Calculated properties

1. amorphous SiO2, V on Si's site, mean over sites, Fermi level at the valence band's top, against bcc V and Si: r²SCAN (remark: the same calculation in HSE06 failed its lab check; a learned potential made the glass) E_f (q = +1) -0.33 eV, E_f (q = 0) 1.82 eV, E_f (q = -1) 6.08 eV, E_f (q = -2) 13.16 eV
2. amorphous Ga2O3, Si on Ga's site, mean over sites, Fermi level at the valence band's top, against Si and α-Ga: r²SCAN (remark: the same calculation in HSE06 failed its lab check; a learned potential made the glass) E_f (q = +1) -4.41 eV
3. amorphous In2O3, interstitial N, mean over sites, Fermi level at the valence band's top, against N2 molecules: HSE06 (remark: this method failed its lab check; a learned potential made the glass) E_f (q = +1) 1.13 eV, E_f (q = 0) 3.57 eV, E_f (q = -1) 6.20 eV, E_f (q = -2) 9.08 eV, E_f (q = -3) 11.41 eV
4. amorphous SnO2, W on Sn's site, mean over sites, Fermi level at the valence band's top, against bcc W and grey Sn: r²SCAN (remark: the same calculation in HSE06 failed its lab check; a learned potential made the glass; only 1 of 6 sites gave a value) E_f (q = 0) -1.23 eV
5. amorphous Sc2O3, hydrogen incorporated on the oxygen site (HO), mean over sites, Fermi level at the valence band's top, against H2 molecules and O2 molecules: r²SCAN (remark: the same calculation in HSE06 failed its lab check; a learned potential made the glass) E_f (q = +1) 2.08 eV, E_f (q = 0) 6.02 eV, E_f (q = -1) 10.03 eV
6. amorphous LaAlO3, silicon incorporated on the oxygen site (SiO), mean over sites, Fermi level at the valence band's top, against Si and O2 molecules: r²SCAN (remark: the same calculation in HSE06 failed its lab check; a learned potential made the glass) E_f (q = +2) 1.68 eV, E_f (q = +1) 5.11 eV, E_f (q = 0) 8.06 eV, E_f (q = -1) 11.67 eV, E_f (q = -2) 14.75 eV
7. amorphous TiO2, fluorine incorporated on the oxygen site (FO), mean over sites, Fermi level at the valence band's top, against F2 molecules and O2 molecules: HSE06 (remark: this method failed its lab check; a learned potential made the glass) E_f (q = +1) -4.08 eV, E_f (q = 0) -0.49 eV
8. amorphous Si2N2O, scandium incorporated on the silicon site (ScSi), mean over sites, Fermi level at the valence band's top, against hcp Sc and Si: r²SCAN (remark: the same calculation in HSE06 failed its lab check in oxides; a learned potential made the glass) E_f (q = 0) 0.07 eV, E_f (q = -1) 0.45 eV
9. amorphous HfSiO4, interstitial H, mean over sites, Fermi level at the valence band's top, against H2 molecules: HSE06 (remark: this method failed its lab check; a learned potential made the glass) E_f (q = +1) -3.53 eV, E_f (q = -1) 4.50 eV
10. amorphous SrTiO3, sulfur incorporated on the oxygen site (SO), mean over sites, Fermi level at the valence band's top, against orthorhombic S8 and O2 molecules: r²SCAN (remark: the same calculation in HSE06 failed its lab check; a learned potential made the glass) E_f (q = +2) 0.28 eV, E_f (q = +1) 1.88 eV, E_f (q = 0) 2.72 eV, E_f (q = -1) 6.06 eV